PtAs2 [Pa-3] by rev-vdW-DF2 => unit cell volume 223.6 Å³, number of formula units Z 4, volume per atom 18.63 Å³
Ca3Cd2O5 [C2/m] by r2SCAN+rVV10 => unit cell volume 265.6 Å³, number of formula units Z 2
tetragonal TeO2 [P4_2/mbc] by rev-vdW-DF2 => unit cell volume (Z = 8) 382.0 Å³
cubic Co4NbTa [F-43m] by MACE-MPA-0 (machine-learned potential) => volume of the unit cell (24 atoms) 306.3 Å³, volume per atom 12.76 Å³